{"compound": "C2H6NaO3PSe", "space_group": "P21/c", "method": "r2SCAN+rVV10", "cell volume [Å³]": 627.2, "number of atoms in the cell": 56}
{"compound": "Hf10CuGa2Sb5", "space_group": "Cm, No. 8", "method": "r2SCAN+rVV10", "cell volume V [Å³]": 709.2, "number of atoms in the cell": 36, "volume per atom [Å³]": 19.70}
{"compound": "CoGe13Si17P", "space_group": "Pm, No. 6", "method": "DFT-r2SCAN", "cell volume V [Å³]": 662.1, "number of formula units Z": 1}
{"compound": "zinc-blende HgTe", "method": "Stillinger-Weber (force field)", "unit cell volume [Å³]": 269.6, "number of atoms in the cell": 8}
{"compound": "Cu6InSn", "space_group": "P4/mmm", "method": "revPBE", "volume of the unit cell [Å³]": 120.8, "number of atoms in the cell": 8}
{"compound": "Sb2FeNiS2", "space_group": "Pm, No. 6", "method": "DFT-PBE", "remark": "doubtful", "volume of the unit cell [Å³]": 105.6, "number of formula units Z": 1}
{"compound": "SrPd2Ge2", "space_group": "I4/mmm, No. 139", "method": "DFT-r2SCAN", "cell volume V (Z = 2) [Å³]": 199.0}
{"compound": "Sr2Pt4Si3", "space_group": "I-4m2, No. 119", "method": "PET-OMAD-S (machine-learned potential)", "conventional cell volume (Z = 2) [Å³]": 342.8}
{"compound": "Na2CuCrF7", "space_group": "Pnma, No. 62", "method": "r2SCAN+U", "volume of the conventional unit cell (44 atoms) [Å³]": 547.4, "volume per atom [Å³]": 12.44}
{"compound": "Ta3WN4", "space_group": "P-6m2, No. 187", "method": "DFT-r2SCAN", "unit cell volume (8 atoms) [Å³]": 84.80}
{"compound": "AuBr", "space_group": "I41/amd, No. 141", "method": "DFT-PBE", "volume of the unit cell (16 atoms) [Å³]": 522.0}
{"compound": "BeCd3Te3Se", "space_group": "R3m", "method": "BEEF-vdW", "unit cell volume (hexagonal axes) [Å³]": 754.9, "number of atoms in the cell": 24}
{"compound": "InNi2Sn", "space_group": "P4/mmm, No. 123", "method": "DFT-HSE06", "unit cell volume (4 atoms) [Å³]": 60.88, "volume per atom [Å³]": 15.22}
{"compound": "La3Cu2", "space_group": "I4/mmm, No. 139", "method": "SevenNet-l3i5 (machine-learned potential)", "remark": "doubtful: it relaxed to a cell whose proportions differ from the given one's by over 8%", "volume of the conventional unit cell [Å³]": 272.0, "number of formula units Z": 2}
{"compound": "LaPdGa2Ge", "space_group": "Imm2, No. 44", "method": "DFT-r2SCAN", "unit cell volume [Å³]": 195.7, "number of formula units Z": 2}
{"compound": "InGaAlAs3", "space_group": "P3m1, No. 156", "method": "PET-OMat-S (machine-learned potential)", "volume of the unit cell [Å³]": 153.6, "number of formula units Z": 1}
{"compound": "O3-type NaCrS2", "space_group": "R-3m", "method": "DFT-PBE", "unit cell volume (hexagonal axes, 12 atoms) [Å³]": 217.9, "volume per atom [Å³]": 18.16}
{"compound": "Hf3RhZn2", "space_group": "P4/mmm, No. 123", "method": "DFT-r2SCAN", "unit cell volume [Å³]": 105.1, "number of atoms in the cell": 6}
{"compound": "cristobalite-type BPO4", "method": "PBEsol+D3", "unit cell volume [Å³]": 119.3, "number of atoms in the cell": 12}
{"compound": "Mg2Al2Se3Te2", "space_group": "P-3m1", "method": "rev-vdW-DF2", "cell volume [Å³]": 235.9, "number of formula units Z": 1}
{"compound": "LiZrRuBi", "space_group": "F-43m, No. 216", "method": "DFT-PBEsol", "cell volume (Z = 4) [Å³]": 273.6}
{"compound": "TaNiAl2", "space_group": "P4/mmm, No. 123", "method": "r2SCAN+rVV10", "unit cell volume [Å³]": 55.98, "number of formula units Z": 1}
{"compound": "Ga4AsP3", "space_group": "P-43m", "method": "DFT-PBE", "unit-cell volume [Å³]": 172.2, "number of atoms in the cell": 8}
{"compound": "K2MgSe2", "space_group": "Ibam, No. 72", "method": "r2SCAN+rVV10", "cell volume V [Å³]": 606.2, "number of formula units Z": 4}
{"compound": "RbNaPtF6", "space_group": "P312", "method": "r2SCAN+SOC", "unit-cell volume (Z = 1) [Å³]": 165.9}
{"compound": "AgCu2GaS4", "space_group": "I-42m, No. 121", "method": "DFT-PBEsol", "volume of the unit cell [Å³]": 300.1, "number of atoms in the cell": 16}
{"compound": "RbCuTe3", "space_group": "P-1, No. 2", "method": "r2SCAN+rVV10", "conventional cell volume [Å³]": 324.9, "number of formula units Z": 2}
{"compound": "WRu3Si2", "space_group": "P4/mmm, No. 123", "method": "DFT-HSE06", "volume of the unit cell (Z = 1) [Å³]": 77.51}
{"compound": "Sn5CGe4", "space_group": "Imm2, No. 44", "method": "DFT-PBEsol", "unit cell volume (20 atoms) [Å³]": 511.2}
{"compound": "LaAu", "space_group": "Pnma", "method": "BLYP", "unit cell volume [Å³]": 237.9, "number of atoms in the cell": 8}
{"compound": "T-YTaO4", "space_group": "I41/a, No. 88", "method": "DFT-PBEsol", "unit cell volume [Å³]": 290.6, "number of atoms in the cell": 24, "volume per atom [Å³]": 12.11}
{"compound": "K3HSe2O8", "space_group": "C2/m, No. 12", "method": "MACE-MPA-0 (machine-learned potential)", "conventional cell volume (Z = 2) [Å³]": 473.3}